First-principles data

At the r²SCAN+rVV10 level, Cs<sub>2</sub>NbBr<sub>5</sub>Cl (space group I4mm) shows a closest Nb–Cl contact distance of 2.38 Å, a closest Nb–Br contact distance of 2.55 Å and a closest Cs–Br contact distance of 3.73 Å.

At the r2SCAN level, Li2UPuN4 (space group I-4m2) shows a closest U–N contact distance of 2.19 Å, a closest Li–N contact distance of 2.21 Å and a closest Pu–N contact distance of 2.26 Å.